| Compound | Functional | Calculated direct gap Eg^dir [eV] |
|---|---|---|
| spinel CdY2Se4 | r²SCAN+rVV10 | 1.05 |